First-principles data

We ran r²SCAN on ruarsite (RuAsS) in P21/c and found that its largest ωLO among the polar modes is 444 cm^-1. We ran r2SCAN and HSE06 on rhombohedral Mg2Al3CrS8 (magnesium aluminum chromium sulfide) in R-3m and found that its largest ωLO among the polar modes is 473 cm^-1.